* Cd2OSe (Cmc21): r²SCAN isochoric heat capacity (50 K) 39.2 J/(mol K), isochoric heat capacity (100 K) 64.0 J/(mol K), isochoric heat capacity (200 K) 84.0 J/(mol K), isochoric heat capacity (298 K) 91.6 J/(mol K), isochoric heat capacity (600 K) 97.6 J/(mol K), isochoric heat capacity (1000 K) 98.8 J/(mol K)